## LiPuO2(AsO4) in P-1
DFT (r2SCAN) results
44 component of the elastic stiffness tensor in Voigt notation: 20.7 GPa
55 component of the elastic stiffness tensor in Voigt notation: 43.2 GPa
66 component of the elastic stiffness tensor in Voigt notation: 23.7 GPa
14 component of the elastic stiffness tensor in Voigt notation: 2.3 GPa
15 component of the elastic stiffness tensor in Voigt notation: -5.1 GPa
16 component of the elastic stiffness tensor in Voigt notation: -5.5 GPa

## YCo3Ga2 in Cmmm
DFT (r2SCAN) results
11 component of the elastic stiffness tensor in Voigt notation: 213 GPa
12 component of the elastic stiffness tensor in Voigt notation: 59.6 GPa
13 component of the elastic stiffness tensor in Voigt notation: 89.0 GPa
22 component of the elastic stiffness tensor in Voigt notation: 181 GPa
23 component of the elastic stiffness tensor in Voigt notation: 68.6 GPa
33 component of the elastic stiffness tensor in Voigt notation: 242 GPa